First-principles data

SnCd2Se4 (I-4) by PET-OMAD-S (machine-learned potential) -> volume of the unit cell 387.5 Å³, number of formula units Z 2
Pd2PtAl5 (I4/mmm) by HSE06 -> conventional cell volume 232.8 Å³, number of formula units Z 2
BiGd4SbN4 (P4/mmm) by r2SCAN -> unit cell volume 216.5 Å³, number of formula units Z 1, volume per atom 21.65 Å³
Zr2N2S (P-3m1) by r2SCAN -> unit cell volume 73.03 Å³, number of atoms in the cell 5
Sn2ZnAgTa2TiGe (Pmm2) by r2SCAN -> volume of the conventional unit cell (Z = 1) 144.6 Å³
AlOBr (Pmmn) by HSE06+D3 -> volume of the unit cell (Z = 2) 95.94 Å³, volume per atom 15.99 Å³
AlHI (Immm) by r2SCAN (remark: doubtful: it relaxed to a cell whose proportions differ from the given one's by over 8%) -> cell volume V 381.6 Å³, number of formula units Z 4
GaBeSiN3 (Pna21) by HSE06 -> unit cell volume (24 atoms) 221.3 Å³
rock-salt ScAs (Fm-3m) by PBE -> unit cell volume 164.7 Å³, number of atoms in the cell 8
NbHf5C6 (C2/m) by r2SCAN -> unit cell volume (Z = 2) 294.0 Å³
MgS (P63mc) by LDA -> unit-cell volume (12 atoms) 268.7 Å³
VSnO4 (P2/c) by HSE06 -> volume of the unit cell (12 atoms) 127.8 Å³